Compound & Symmetry & Case & Functional & Calculated lowest direct band-gap energy E$_{dir}$ [eV] \\
\hline
YSeCl & Pmmn & - & MN15 & 4.676 \\
YGaO3 & Pm-3m & on the lattice of LaGaO3 & BEEF-vdW & 3.343 \\
InAg$_{2}$BS$_{4}$ & I$\bar{4}$ & on the lattice of Ag2GaBS4 & GW (G₀W₀@r²SCAN) & 2.586 \\
cadmium zinc oxide (CdZn$_{2}$O$_{3}$) & Imm2 & - & optB86b-vdW & 0.155 \\